CdMgO₃Zn (#164)
functional: r2SCAN+D4
volume of the conventional unit cell: 126.8 Å³
number of atoms in the cell: 12
volume per atom: 10.56 Å³

SrPtP (P63/mmc)
functional: TPSS
volume of the conventional unit cell (6 atoms): 132.7 Å³
volume per atom: 22.11 Å³